Calculated properties

* NbMo2Al6 [C222, No. 21]: MACE-MPA-0 (machine-learned potential) unit cell volume 285.1 Å³, number of atoms in the cell 18
* CsCl-type IrAl: PET-OMat-S (machine-learned potential) unit cell volume (2 atoms) 27.39 Å³
* Fe3Sb [Pm-3m, No. 221]: SevenNet-l3i5 (machine-learned potential) unit cell volume (4 atoms) 54.54 Å³
* Zn4SnGe4As6Te [F-43m]: r2SCAN meta-GGA unit cell volume 1539 Å³, number of atoms in the cell 64, volume per atom 24.04 Å³
* Ni15Ir8B6 [Fm-3m]: r2SCAN meta-GGA unit cell volume 1262 Å³, number of formula units Z 4
* CaGaI3 [Cmcm, No. 63]: r²SCAN+rVV10 unit cell volume 736.6 Å³, number of atoms in the cell 20
* Pb4ZrTiO12 [P21/c, No. 14]: r²SCAN+rVV10 unit cell volume 470.2 Å³, number of formula units Z 2, volume per atom 13.06 Å³
* Ti2GeSi3 [P4/mmm, No. 123]: r2SCAN meta-GGA unit cell volume (12 atoms) 175.0 Å³, volume per atom 14.59 Å³
* Sn3Ge3S2Se2Te2 [Cm, No. 8]: HSE06 hybrid DFT (remark: doubtful: it relaxed to a cell whose proportions differ from the given one's by over 8%) unit cell volume (24 atoms) 659.0 Å³, volume per atom 27.46 Å³
* PSe2 [R-3m]: r²SCAN+D3(BJ) unit cell volume (hexagonal axes) 382.4 Å³, number of atoms in the cell 18
* CsYbI3 [Pnma, No. 62]: r2SCAN meta-GGA unit cell volume (20 atoms) 916.5 Å³
* K2NiF4-type C2S: rev-vdW-DF2 unit cell volume 151.4 Å³, number of atoms in the cell 14
* Pd4Ni2Pt3 [Fmm2, No. 42]: HSE06 hybrid DFT (remark: doubtful) unit cell volume (36 atoms) 519.6 Å³, volume per atom 14.43 Å³
* Ba2ZnAs2 [Ibam]: r²SCAN+rVV10 unit cell volume (Z = 4) 604.6 Å³
* Mg2HgSe3 [Cc, No. 9]: DFT (PBEsol) unit cell volume (24 atoms) 647.3 Å³, volume per atom 26.97 Å³
* β-ruthenium tetraphosphide: LAK unit cell volume 241.1 Å³, number of formula units Z 3
* Sc4GaS3 [I4/mmm, No. 139]: r2SCAN meta-GGA unit cell volume 296.6 Å³, number of formula units Z 2
* InGaPAs [Pmm2]: MS2 unit cell volume 96.93 Å³, number of atoms in the cell 4, volume per atom 24.23 Å³
* Nb6InAl [Pm-3]: r2SCAN meta-GGA unit cell volume 144.3 Å³, number of formula units Z 1, volume per atom 18.04 Å³
* GeZn2PSb [P4mm]: DFT-LDA unit cell volume 103.9 Å³, number of formula units Z 1
* Mg2Si2AsP3 [C2, No. 5]: DFT (PBEsol) unit cell volume 341.0 Å³, number of formula units Z 2, volume per atom 21.31 Å³
* Cs2MgSiS4 [C2]: HSE06 hybrid DFT unit cell volume (16 atoms) 521.4 Å³, volume per atom 32.59 Å³
* Mn4Fe2Si3Ge3 [Imm2]: HSE06 hybrid DFT (remark: doubtful) unit cell volume 388.6 Å³, number of atoms in the cell 24, volume per atom 16.19 Å³
* Mg3ZnCd2Te6 [Cm]: DFT (PBEsol) unit cell volume (24 atoms) 784.1 Å³, volume per atom 32.67 Å³